First-principles data

crystal; symmetry; system; method; surface ionization potential (IP) [eV]
triclinic C₆H₆CdN₁₀O₂S(102) slab; #2; outermost layer N, subsurface C₂H₂N, from the bulk band edges; r2SCAN+rVV10; 6.4
triclinic InAsO₄·H₂O(010) slab; #2; outermost layer O, subsurface H, from the bulk band edges; r²SCAN; 7.4
tetragonal CuMnGaS₃(110) slab; #122; -; r²SCAN; 5.6
orthorhombic BaGa₂O₃S(110) slab; #44; outermost layer O, subsurface O and BaGa₂, from the bulk band edges; HSE06; 7.2
orthorhombic CdZn₃Se₄(100) slab; #38; outermost layer Zn₂Se₂, subsurface CdZnSe₂, from the bulk band edges; r2SCAN+rVV10; 5.9
tetragonal LaZnPO(100) slab; #129; 8.0 Å film; r2SCAN+rVV10; 4.0
monoclinic CuAuSeS₃(102̄) slab; #11; outermost layer half a layer of Se₂S₄, subsurface S, from the bulk band edges; HSE06; 6.1
Li5La5Si4N12; P-4b2; (101) surface, ending in Li over La, N, LiSi (out of LiLaSiN2) and N, from the bulk band edges; r²SCAN; 3.7
trigonal cadmium diiodide; #164; isolated sheet, 4 layers; mBEEF; 6.9
orthorhombic KNaAg₂(NO₃)₂F₂(100) slab; #44; -; r²SCAN; 5.7
triclinic Sc(NH₃)Br₃(011) slab; #2; outermost layer 2 H, subsurface Br, from the bulk band edges; r2SCAN+rVV10; 6.8
tetragonal In₄AlPAs₄(100) slab; #119; 4.2 Å film; LDA; 5.4
rhombohedral PdZrF₆(101̄1) slab; #148; outermost layer half a layer of Pd, subsurface F, from the bulk band edges; r²SCAN; 8.3
InNiO3; R3c; (11-20) surface, 5.2 Å film; HSE06; 7.4
Ca5Sb2As2; Cmce; (001) surface, ending in 2 Ca over Sb, from the bulk band edges; r2SCAN+rVV10; 3.0
phosphophyllite (Zn₂Fe(PO₄)₂·4H₂O); -; (001) slab, outermost layer O (out of PO), subsurface O, H, P (out of PO) and H, from the bulk band edges; r2SCAN+U; 6.5
hexagonal SrZnOTe(112̄0) slab; #186; 10.4 Å film; r²SCAN; 4.8
orthorhombic yttrium orthoscandate(111) slab; #73; outermost layer O, subsurface 2 O, from the bulk band edges; HSE06; 7.0
cubic Ca₆ZrSe₈(210) slab; #225; outermost layer Se, subsurface Ca₄Se₂, from the bulk band edges; r2SCAN+rVV10; 5.1
monoclinic In₂SSe₂; #12; isolated sheet, 2 layers; HSE06+D3(BJ); 6.7
orthorhombic GaAl₂P₃(110) slab; #36; 7.6 Å film; LDA; 5.7
LiGaBr4; P21/c; (011) surface; r2SCAN+rVV10; 7.5
Al2SiTe; I-42d; (110) surface; r2SCAN+rVV10; 5.1
Ca3AsN; Pnma; (100) surface, ending in Ca over CaAsN, from the bulk band edges; HSE06; 2.1